* HfTiNbPd [Cmm2]: PET-OMat-S (machine-learned potential) volume of the unit cell (8 atoms) 142.8 Å³
* Li2CrMoO4 [Pmc21]: r2SCAN volume of the unit cell 144.2 Å³, number of atoms in the cell 16, volume per atom 9.010 Å³